DFT results

## CdO6Rb2Se2 in R-3m
r2SCAN results
vibrational free energy at 50 K: 53 meV/atom
vibrational free energy at 100 K: 49 meV/atom
vibrational free energy at 200 K: 32 meV/atom
vibrational free energy at 298 K: 6 meV/atom
vibrational free energy at 600 K: -111 meV/atom
vibrational free energy at 1000 K: -323 meV/atom

## α-LaS2
r2SCAN results
vibrational free energy at 50 K: 34 meV/atom
vibrational free energy at 100 K: 31 meV/atom
vibrational free energy at 200 K: 13 meV/atom
vibrational free energy at 298 K: -15 meV/atom
vibrational free energy at 600 K: -143 meV/atom
vibrational free energy at 1000 K: -372 meV/atom

## CdGe2O5 in P-1
r2SCAN results
vibrational free energy at 50 K: 72 meV/atom
vibrational free energy at 100 K: 70 meV/atom
vibrational free energy at 200 K: 62 meV/atom
vibrational free energy at 298 K: 46 meV/atom
vibrational free energy at 600 K: -38 meV/atom
vibrational free energy at 1000 K: -204 meV/atom

## O6SY2 in C2/c
r2SCAN results
vibrational free energy at 50 K: 83 meV/atom
vibrational free energy at 100 K: 81 meV/atom
vibrational free energy at 200 K: 73 meV/atom
vibrational free energy at 298 K: 58 meV/atom
vibrational free energy at 600 K: -21 meV/atom
vibrational free energy at 1000 K: -178 meV/atom

## monoclinic ILi6PS5
r2SCAN results
vibrational free energy at 50 K: 49 meV/atom
vibrational free energy at 100 K: 46 meV/atom
vibrational free energy at 200 K: 32 meV/atom
vibrational free energy at 298 K: 9 meV/atom
vibrational free energy at 600 K: -100 meV/atom
vibrational free energy at 1000 K: -302 meV/atom

## BaSn2Zn2 in P4/nmm
r2SCAN results
vibrational free energy at 50 K: 18 meV/atom
vibrational free energy at 100 K: 11 meV/atom
vibrational free energy at 200 K: -18 meV/atom
vibrational free energy at 298 K: -59 meV/atom
vibrational free energy at 600 K: -228 meV/atom
vibrational free energy at 1000 K: -512 meV/atom

## Mg2GaSbN4 in Pmn21
r2SCAN results
vibrational free energy at 50 K: 76 meV/atom
vibrational free energy at 100 K: 75 meV/atom
vibrational free energy at 200 K: 69 meV/atom
vibrational free energy at 298 K: 56 meV/atom
vibrational free energy at 600 K: -18 meV/atom
vibrational free energy at 1000 K: -170 meV/atom

## FO3Re in P2/c
r2SCAN+rVV10 results
vibrational free energy at 50 K: 75 meV/atom
vibrational free energy at 100 K: 73 meV/atom
vibrational free energy at 200 K: 62 meV/atom
vibrational free energy at 298 K: 43 meV/atom
vibrational free energy at 600 K: -47 meV/atom
vibrational free energy at 1000 K: -221 meV/atom